Calculated properties

Hf3Cu4Sn2 (P-62m) by r2SCAN meta-GGA => convex hull distance ΔE_hull 62 meV/atom, cohesive energy Ec 4.79 eV/atom, total density of states (TDOS) at EF 0.35 per eV per atom, bare Sommerfeld coefficient 7.38 mJ/(mol K²), density 10.99 g/cm3, spin-orbit-corrected formation energy per atom -0.214 eV/atom
orthorhombic FeIr2Co (Pmmn, no. 59), +2% biaxial strain parallel to (001), zero out-of-plane strain by PBEsol+DMFT => Sommerfeld coefficient 43.00 mJ/(mol K²)
orthorhombic cesium selenocyanate (CsSeCN) (Pnma, no. 62) by r2SCAN+rVV10 => isochoric heat capacity CV at T = 50 K 44.8 J/(mol K), isochoric heat capacity CV at T = 100 K 60.4 J/(mol K), isochoric heat capacity CV at T = 200 K 74.0 J/(mol K), isochoric heat capacity CV at T = 298 K 81.6 J/(mol K), isochoric heat capacity CV at T = 600 K 90.0 J/(mol K), isochoric heat capacity CV at T = 1000 K 94.4 J/(mol K)
amorphous Ge33Te67 by r2SCAN+rVV10 (remark: a learned potential made the glass) => vibrational entropy at 300 K 5.66 k_B per atom, vibrational zero-point energy 20.2 meV/atom
CuAl with Pt on 1 of 10 Cu sites and Zn on 5 of 10 Al sites by r2SCAN meta-GGA => excess volume relative to the pure elements 1.70 %, heat of formation (ΔH_form) -0.2523 eV/atom, energy relative to the lowest-energy decomposition products 0.0457 eV/atom
Sc3Co7Zn2 (R-3m) by r2SCAN meta-GGA => convex hull distance ΔE_hull 19 meV/atom, cohesive energy Ec 4.23 eV/atom, total density of states (TDOS) at EF 0.66 per eV per atom, bare Sommerfeld coefficient 18.6 mJ/(mol K²), density 6.80 g/cm3
FeCoGa (P-3m1) by r2SCAN, quasi-harmonic to first order, at constant pressure, with the electrons' part, if any => constant-pressure heat capacity Cp at 300 K computed with the r2SCAN functional 72.0 J/(mol K)
tetragonal YCo2P2 (I4/mmm, no. 139), -2.4% biaxial strain parallel to (100), zero out-of-plane strain by PBEsol+DMFT => Sommerfeld coefficient 23.975 mJ/(mol K²)
Mg4SnBi (C2/c) by r2SCAN meta-GGA => convex hull distance ΔE_hull 129 meV/atom, cohesive energy Ec 2.20 eV/atom, total density of states (TDOS) at EF 0.30 per eV per atom, bare Sommerfeld coefficient 4.26 mJ/(mol K²), density 4.54 g/cm3, spin-orbit-corrected formation energy per atom -0.123 eV/atom
BaSrPtAl (R3m) by r2SCAN+rVV10 => convex hull distance ΔE_hull 56 meV/atom, cohesive energy Ec 4.15 eV/atom, total density of states (TDOS) at EF 0.71 per eV per atom, bare Sommerfeld coefficient 6.72 mJ/(mol K²), density 5.31 g/cm3, spin-orbit-corrected formation energy per atom -0.635 eV/atom
TmTl3 (Pm-3m) by r2SCAN meta-GGA => vibrational entropy S_vib at T = 50 K 58.8 J/(mol K), vibrational entropy S_vib at T = 100 K 117.6 J/(mol K), vibrational entropy S_vib at T = 200 K 184.0 J/(mol K), vibrational entropy S_vib at T = 298 K 223.2 J/(mol K), vibrational entropy S_vib at T = 600 K 292.8 J/(mol K), vibrational entropy S_vib at T = 1000 K 343.6 J/(mol K)
orthorhombic Y4ZnGa3 (Pmm2, no. 25) by r2SCAN meta-GGA => convex hull distance ΔE_hull 22 meV/atom, cohesive energy Ec 3.96 eV/atom, total density of states (TDOS) at EF 0.67 per eV per atom, bare Sommerfeld coefficient 12.64 mJ/(mol K²), density 5.48 g/cm3